Computed values

r2SCAN meta-GGA run on V2GaSi (P6_3/mmc) finished: unit cell volume (Z = 2) = 119.9 Å³